DFT results

r2SCAN+rVV10 run on ZrMo2O8 (0001) (P-3m1) finished: surface semi-local DFT ionization potential (IP) = 9.15 eV, depth of the conduction band minimum below the vacuum level in semilocal DFT = 5.54 eV
r2SCAN+rVV10 run on Li2PbCl6 (10-11) (P-31m), atoms: as cut finished: surface semi-local DFT ionization potential (IP) = 8.03 eV, depth of the conduction band minimum below the vacuum level in semilocal DFT = 6.99 eV
r2SCAN+rVV10 run on TlZnGaS4 (001) (I-4) finished: surface semi-local DFT ionization potential (IP) = 5.27 eV, depth of the conduction band minimum below the vacuum level in semilocal DFT = 3.78 eV
r2SCAN+rVV10 run on UO2(SO4) (P2_1/c), (001)-oriented surface finished: surface semi-local DFT ionization potential (IP) = 8.55 eV, depth of the conduction band minimum below the vacuum level in semilocal DFT = 6.01 eV
r2SCAN+rVV10 run on Rb4In2O3 (001) (C2/m) finished: surface semi-local DFT ionization potential (IP) = 2.47 eV, depth of the conduction band minimum below the vacuum level in semilocal DFT = 1.64 eV
r2SCAN+rVV10 run on SnGe2S6 (001) (Ccce) finished: surface semi-local DFT ionization potential (IP) = 6.07 eV, depth of the conduction band minimum below the vacuum level in semilocal DFT = 4.79 eV
r2SCAN+rVV10 run on BaSnI4 (100) (C2/m) finished: surface semi-local DFT ionization potential (IP) = 6.22 eV, depth of the conduction band minimum below the vacuum level in semilocal DFT = 3.78 eV
r2SCAN+rVV10 run on ThNCl (P4/nmm), (001) surface finished: surface semi-local DFT ionization potential (IP) = 6.00 eV, depth of the conduction band minimum below the vacuum level in semilocal DFT = 3.29 eV